Compound; Method; Remark; Result
amorphous In7Se69Te24; r2SCAN+rVV10; "a learned potential made the glass; this method failed its lab check; its conductivities tend to be low"; Allen-Feldman thermal conductivity at 600 K 0.139 W/mK
melt-quenched amorphous SnGaZnAlOx (Sn:Ga:Zn:Al = 39:22:22:17); r2SCAN+rVV10; "a learned potential made the glass; this method failed its lab check; its conductivities tend to be low"; "Allen-Feldman thermal conductivity at 100 K 0.434 W/mK; Allen-Feldman thermal conductivity at 150 K 0.588 W/mK; Allen-Feldman thermal conductivity at 200 K 0.695 W/mK; Allen-Feldman thermal conductivity at 250 K 0.772 W/mK; Allen-Feldman thermal conductivity at 400 K 0.894 W/mK; Allen-Feldman thermal conductivity at 500 K 0.932 W/mK"